First-principles data

Within HSE, orthorhombic CaTe3Y2 (Immm) is found to have a calculated energy band gap of 0.0 eV.